Within DFT (PBE), Sr3MgO4 (space group Pm-3m) (remark: doubtful: it includes the strain energy of another functional's geometry) is found to have a ΔH_mix relative to SrO (Fm-3m) and MgO (Fm-3m) of 212.2 meV atom⁻¹.